Computed values

We ran r2SCAN meta-GGA on Mn2Ni3Al5 [C2/m] and found that its unit cell volume (20 atoms) is 249.8 Å³ and its volume per atom is 12.49 Å³.

When Al2InGa3As2Sb4 [C2] is calculated with r2SCAN meta-GGA, the conventional cell volume is 542.1 Å³ and the number of formula units Z is 2.

When CuGaSTe [I212121] is calculated with PET-OMAD-S (machine-learned potential), the unit cell volume is 356.9 Å³ and the number of atoms in the cell is 16.

When NaIn2BiI6 [R3] is calculated with DFT (PBEsol), the unit-cell volume (hexagonal axes, 30 atoms) is 1260 Å³.

When half-Heusler TiCoSb [F-43m] is calculated with vdW-DF-cx, the unit-cell volume is 198.1 Å³, the number of formula units Z is 4 and the volume per atom is 16.51 Å³.

We ran r2SCAN meta-GGA on Nb4SiC2 [Cmcm] and found that its unit cell volume (28 atoms) is 382.2 Å³.

When Sn3CdO4 [Amm2] is calculated with PBE+D3(BJ), the cell volume (16 atoms) is 275.2 Å³.

We ran rigid-ion Morse (force field) on Ruddlesden-Popper Sr2SnO4 [I4/mmm] and found that its cell volume is 210.4 Å³ and its number of formula units Z is 2.

We ran MACE-MPA-0+D3(BJ) (machine-learned potential) on HgAlInSe2Te2 [C2] and found that its unit cell volume is 425.0 Å³ and its number of formula units Z is 2.

When La10C4I15 [P-1] is calculated with r2SCAN+rVV10, the unit cell volume (Z = 1) is 1032 Å³.

When Ga4AsP3 [Amm2] is calculated with r2SCAN+rVV10, the conventional cell volume is 330.6 Å³ and the number of formula units Z is 2.

When BiInS3 [Cm] is calculated with HSE06+D3(BJ), the unit cell volume (10 atoms) is 230.1 Å³.

When KCN3 [P1] is calculated with HSE06 hybrid DFT, the unit cell volume is 168.4 Å³ and the number of atoms in the cell is 10.

When CsCl-type IrAl is calculated with revTPSS, the cell volume V (Z = 1) is 26.68 Å³.

We ran vdW-DF2 on CdI2-type TiTe2 and found that its volume of the unit cell (3 atoms) is 94.34 Å³.

We ran PET-OMATPES (a learned potential that was trained on r2SCAN), at its own relaxed structure and not DFT's on orthorhombic PtSi [Pnma] and found that its unit-cell volume (Z = 4) is 120.6 Å³.